Simulation summary

[HSE06] Pt3Pd (#139): lowest optical phonon frequency at Γ (imaginary shown as negative) = 63.50 cm-1
[rVV10] V2Te (P4/nmm), on the lattice of Ta2Te (remark: doubtful: a control may not isolate what it is meant to, or may not be quite as described): lowest optical phonon frequency at Γ (imaginary shown as negative) = -78.53 cm-1
[PBEsol] Ga5As4Sb (I-4m2), on the lattice of In5As4Sb: lowest optical phonon frequency at Γ (imaginary shown as negative) = 47.72 cm-1
[PET-OMat-S (machine-learned potential)] IrSi2 (Cmce): lowest optical phonon frequency at Γ (imaginary shown as negative) = 90.33 cm-1
[PBEsol] Ba3SiO (#74), at p = 4.5 GPa: lowest optical phonon frequency at Γ (imaginary shown as negative) = 14.43 cm-1
[SevenNet-0 (machine-learned potential)] MnBaSb (#129) (remark: not the ground state): lowest optical phonon frequency at Γ (imaginary shown as negative) = 42.93 cm-1
[HSE06] C15 ZrCr2 (Fd-3m): lowest optical phonon frequency at Γ (imaginary shown as negative) = 191.2 cm-1
[PET-OMat-S (machine-learned potential)] Cu8Ga (I4/mmm), on the lattice of Pd8Ga: lowest optical phonon frequency at Γ (imaginary shown as negative) = 70.38 cm-1
[PBEsol] SnAlTi2 (#119): lowest optical phonon frequency at Γ (imaginary shown as negative) = 146.0 cm-1, phonon-limited in-plane resistivity ρ_ab at 300 K = 27.75 μΩ-cm, ρ_ph(300 K) along c = 29.08 μΩ-cm, electron-phonon interaction constant lambda = 0.293, electron mean free path at 300 K = 5.510 nm
[PBEsol] MgScZn4 (Pmmm): lowest optical phonon frequency at Γ (imaginary shown as negative) = 80.68 cm-1
[MACE-MPA-0 (machine-learned potential)] Ag2In2TeS3 (C2): lowest optical phonon frequency at Γ (imaginary shown as negative) = 31.49 cm-1
[PBEsol] GaPt2TiSr (#119), under biaxial strain of -1% in the (001) plane: lowest optical phonon frequency at Γ (imaginary shown as negative) = 95.51 cm-1
[r2SCAN] ZnCaSrAs2 (#36), under biaxial strain of +1.6% in the (100) plane: lowest optical phonon frequency at Γ (imaginary shown as negative) = 78.03 cm-1
[rVV10] AlGa7S8 (#156): lowest optical phonon frequency at Γ (imaginary shown as negative) = 15.35 cm-1
[HSE06+D3] In2Br4ICl (#8), at the lattice parameters of Sc2Br4ICl: lowest optical phonon frequency at Γ (imaginary shown as negative) = 50.64 cm-1
[PBEsol] SnSrS3 (#62), at the lattice parameters of CaSnS3: lowest optical phonon frequency at Γ (imaginary shown as negative) = 51.67 cm-1
[r2SCAN] PtPdBr6 (#148): lowest optical phonon frequency at Γ (imaginary shown as negative) = 58.46 cm-1
[BEEF-vdW] CdAu2 (#71): lowest optical phonon frequency at Γ (imaginary shown as negative) = 57.94 cm-1
[HSE06] H8Mn3P2O12 (P21/c) (remark: not the ground state): lowest optical phonon frequency at Γ (imaginary shown as negative) = 71.36 cm-1
[PET-OMAD-S (machine-learned potential)] Mg2Cd3STe4 (R3m): lowest optical phonon frequency at Γ (imaginary shown as negative) = 20.24 cm-1
[PBEsol] AuHf3 (#223): lowest optical phonon frequency at Γ (imaginary shown as negative) = 79.12 cm-1
[PBEsol] InNb6Ta (#200): lowest optical phonon frequency at Γ (imaginary shown as negative) = 88.87 cm-1, electron-phonon interaction constant lambda = 0.451, electron mean free path at 300 K = 2.711 nm
[MACE-MPA-0 (machine-learned potential)] GaAuCuBO4 (#82): lowest optical phonon frequency at Γ (imaginary shown as negative) = -56.52 cm-1
[r2SCAN] Al2Ca3Te6 (#146): lowest optical phonon frequency at Γ (imaginary shown as negative) = 20.78 cm-1